{"formula": "Al2YScO6", "sg": "P-3m1", "xc": "DFT (LDA)", "cell volume V (Z = 1) [Å³]": 106.8}